Computed values

According to r²SCAN, LaMn12 (space group I4/mmm, tetragonal) (remark: doubtful; another spin order may be lower) has a magnetic moment of 15.86 μB/formula unit.